First-principles data

[r²SCAN] triclinic HfFeCu2 (P-1, no. 2): computed energy band gap = 0.0 eV
[HSE] triclinic PbBiVO5 (P-1, no. 2): computed energy band gap = 4.0 eV